DFT results

tetragonal Cu3ZnGa2 in P4/mmm, on the lattice of Ir3ZnGa2 | HSE06 | lowest optical phonon frequency at Γ (imaginary shown as negative) 71.34 cm^-1
cubic LiRh2In in Fm-3m | r2SCAN | lowest optical phonon frequency at Γ (imaginary shown as negative) 146.4 cm^-1
rhombohedral Ba2CuZn in R3m, at 1.5 GPa | HSE06 | lowest optical phonon frequency at Γ (imaginary shown as negative) 40.06 cm^-1
triclinic Co2Cu2NiAl5 in P-1 | MACE-MPA-0 (machine-learned potential) | lowest optical phonon frequency at Γ (imaginary shown as negative) 89.11 cm^-1
triclinic CuC2N2Te2 in P-1 | r2SCAN+D3(BJ) | lowest optical phonon frequency at Γ (imaginary shown as negative) -58.64 cm^-1
orthorhombic CdMgS2 in Pmn21, +2.4% uniaxial strain along [001], other dimensions held | PBEsol | lowest optical phonon frequency at Γ (imaginary shown as negative) 50.68 cm^-1 | mean high-frequency relative permittivity 5.069 | long-wavelength refractive index n∞ averaged over polarisation directions 2.252
Ti6HfNb2In3 in Cmmm, +2.4% biaxial strain in the (001) plane | PET-OMat-S (machine-learned potential) | lowest optical phonon frequency at Γ (imaginary shown as negative) 39.84 cm^-1
trigonal V5Mo in P-3m1, +2.4% biaxial strain in the (0001) plane, other dimensions held | PET-OMAD-S (machine-learned potential) | lowest optical phonon frequency at Γ (imaginary shown as negative) 140.1 cm^-1